First-principles data

According to rev-vdW-DF2, L12 LaPd3 (space group Pm-3m) has a softest optical mode frequency at q = 0 (negative if unstable) of 96.50 cm^-1.

At the PBEsol level, calcium acetylide (space group I4/mmm) (under an applied pressure of 5 GPa) shows a softest optical mode frequency at q = 0 (negative if unstable) of 277.0 cm^-1.

At the MACE-MPA-0 (machine-learned potential) level, Ti2CuAl (space group P4/mmm) shows a softest optical mode frequency at q = 0 (negative if unstable) of 151.5 cm^-1.

Experiment gives Al0.5Ga0.5As (alloy, F-43m) a thermal conductivity of 11 W/(m K) (alloy). At the PBEsol level, GaAlAs2 (space group P3m1) shows a softest optical mode frequency at q = 0 (negative if unstable) of 59.87 cm^-1, a direction-averaged lattice contribution to the thermal conductivity at 300 K of 31.73 W/(m·K), a phonon thermal conductivity perpendicular to the c-axis at 300 K of 34.43 W/(m·K) and an isotopically pure lattice thermal conductivity κ_pure at 300 K, averaged over x, y and z of 32.13 W/(m·K).

Measurements on CaF2 (Fm-3m) find a thermal conductivity of 9.7 W/(m K) (fluorite, 300 K). According to PBEsol, calcium fluoride (space group Fm-3m) has a softest optical mode frequency at q = 0 (negative if unstable) of 254.0 cm^-1, a direction-averaged lattice contribution to the thermal conductivity at 300 K of 9.668 W/(m·K) and an isotopically pure lattice thermal conductivity κ_pure at 300 K, averaged over x, y and z of 9.715 W/(m·K).

At the LDA level, RbYS2 (space group R-3m) shows a softest optical mode frequency at q = 0 (negative if unstable) of 83.73 cm^-1.

As measured, unstrained AlAs (F-43m) has a thermal conductivity of 0.91 W/(cm K). As measured, unstrained AlAs (zincblende, F-43m) has a thermal conductivity of 0.8 W/(cm K). According to PET-OMAD-S (machine-learned potential), zinc blende aluminum arsenide (space group F-43m) (uniaxial [001] strain of +0.8%) has a softest optical mode frequency at q = 0 (negative if unstable) of 348.3 cm^-1, a direction-averaged lattice contribution to the thermal conductivity at 300 K of 63.80 W/(m·K), a phonon thermal conductivity perpendicular to the c-axis at 300 K of 63.00 W/(m·K), a lattice contribution to the c-axis thermal conductivity at 300 K of 65.41 W/(m·K) and an isotopically pure lattice thermal conductivity κ_pure at 300 K, averaged over x, y and z of 63.80 W/(m·K).

At the PET-OMat-S (machine-learned potential) level, InAl (space group Fd-3m) shows a softest optical mode frequency at q = 0 (negative if unstable) of 89.38 cm^-1.

At the PBE level, palladinite (palladium(II) oxide) (under an applied pressure of 15 GPa) shows a softest optical mode frequency at q = 0 (negative if unstable) of 154.7 cm^-1.

At the PBE level, AlB2-type scandium diboride (space group P6/mmm) shows a softest optical mode frequency at q = 0 (negative if unstable) of 413.9 cm^-1.

At the r2SCAN level, MoV2 (space group Fd-3m) shows a softest optical mode frequency at q = 0 (negative if unstable) of 187.2 cm^-1, an electron-phonon coupling strength λ of 0.371 and a mean free path of electrons at 300 K of 7.394 nm.

According to PBEsol, L10 PdCd has a softest optical mode frequency at q = 0 (negative if unstable) of 149.4 cm^-1.